r2SCAN meta-GGA run on BaHfF6 (space group R-3m, rhombohedral) finished: energy above the convex hull = 36 meV/atom, cohesion energy = 5.86 eV/atom, crystal density = 5.78 g/cc, formation energy per atom including spin-orbit coupling = -4.154 eV/atom
r2SCAN meta-GGA run on Pt8Au (space group Immm) finished: calculated energy gap = 0.00 eV
DFT (PBEsol) run on TaO (space group I-4m2, tetragonal), at the lattice parameters of VO finished: electronic DOS in a window of about ±0.4 eV centered on the Fermi energy = 0.779 states/eV per atom
r2SCAN meta-GGA run on LaSc2Au3 (space group P4/mmm) finished: formation energy from the elements = -0.84 eV/atom